DFT results

Compound & Symmetry & Method & BH_max limit [kJ/m³] & Spin-only saturation magnetization μ₀M_s [T] \\
\hline
Mn5Al & Cmmm & r2SCAN + spin-orbit coupling & 15 & 0.28 \\